- Heusler MnCo2Ge: DFT (LDA) density of electronic states g(E) within roughly 0.2 eV on either side of the Fermi level 0.322 states/eV per atom, average vF 5.041 10⁵ m/s, spin polarization around the Fermi energy 92.37 %, largest atomic spin magnetic moment 3.235 μ_B; vs lab value: ordered moment 3.61 μB (for Mn, spin moment, neutron scattering)
- Eu2Nb2O7 (space group C2/m): DFT-r2SCAN magnetic moment on the europium atom 6.56 μ_B, magnetic moment on the niobium atom 0.09 μ_B
- Zn6SSe2Te3 (space group Pmm2, orthorhombic): DFT-PBEsol lowest zone-centre optic mode frequency (negative when imaginary) 40.85 1/cm
- a-Ge0.9Ta0.1O1.76N0.2 on top of GaN: dielectric-dependent PBE0 (remark: a learned potential made the glass) theoretical Eg,ins 5.756 eV
- Ce2AgO2S2 (space group P-3m1, trigonal): DFT-r2SCAN heat of formation -2.46 eV per atom
- SrBiMgSbO6 (space group R3): DFT-HSE06 theoretical Eg (direct) 4.41 eV
- Ni6Pd5Pt (space group Immm, orthorhombic): DFT-r2SCAN magnitude of ms(Ni) with SOC 0.95 μ_B, magnitude of ms(Pd) with SOC 0.33 μ_B, magnitude of ms(Pt) with SOC 0.42 μ_B, net spin moment with SOC 7.25 μB per formula unit
- FeAl6Ge2 (space group P-62m, hexagonal): DFT-r2SCAN second-order elastic constant C11 179 GPa, second-order elastic constant C12 78.9 GPa, second-order elastic constant C13 41.7 GPa, second-order elastic constant C33 161 GPa, second-order elastic constant C44 51.4 GPa
- Ti3NiZn2 (space group P4/mmm): DFT-r2SCAN real relative permittivity (n² − k²) at 633 nm 1.7, imaginary relative permittivity (2nk) at 633 nm 20
- smirnite (Bi2O2(TeO3)), substitutional tin on the bismuth site, 4c site (0.38, 0.25, 0.48), most favorable growth conditions for this defect: r2SCAN+rVV10 with HSE06 band edges formation energy with the Fermi level at midgap 1.10 eV
- Rb2NpF8 (space group I4/mmm, tetragonal): DFT-r2SCAN net spin moment 0.09 μB per atom
- ZnGa2S4 (space group P-42m, tetragonal), gallium-on-zinc antisite defect, at the chemical potential limit most favorable to the defect: r2SCAN with HSE06 band edges (remark: further charges may be stable) formation energy with the Fermi level at midgap -0.25 eV